First-principles data

[r²SCAN with spin–orbit coupling] BAsSe4 [I-4]: r2SCAN band gap with spin-orbit coupling = 0.57 eV
[r²SCAN+U] Mn6NiMg7O14 [R-3]: ΔHf = -2.44 eV per atom
[r2SCAN] Al2SSe2 [Imm2]: mean atomic volume = 24.3 Å³ per atom
[PET-OMat-S (machine-learned potential)] Cd3PbSe2TeS [Fmm2] (remark: doubtful: the cell and its end members may not have kept one structure): mixing enthalpy with respect to Pmm2 PbCd3Se2Te2 and Pmm2 PbCd3Se2S2 = -0.537 meV/atom